Calculated properties

We ran r2SCAN+rVV10 on MnAl2Te4 (I-42m) and found that its mean Bader basin volume V_Bader of Mn is 17.1 Å^3, its mean Bader basin volume V_Bader of Al is 8.7 Å^3 and its mean Bader basin volume V_Bader of Te is 46.0 Å^3. When Ba2SrTe3 (Immm) is calculated with r2SCAN+rVV10, the mean Bader basin volume V_Bader of Ba is 29.3 Å^3, the mean Bader basin volume V_Bader of Sr is 21.6 Å^3 and the mean Bader basin volume V_Bader of Te is 55.6 Å^3. When Nb2PtGa (Pmmm) is calculated with r2SCAN, the mean Bader basin volume V_Bader of Nb is 14.5 Å^3, the mean Bader basin volume V_Bader of Pt is 20.6 Å^3 and the mean Bader basin volume V_Bader of Ga is 15.4 Å^3. We ran r2SCAN on Rh3ZnIn2 (P4/mmm) and found that its mean Bader basin volume V_Bader of Rh is 17.4 Å^3, its mean Bader basin volume V_Bader of Zn is 11.1 Å^3 and its mean Bader basin volume V_Bader of In is 14.4 Å^3.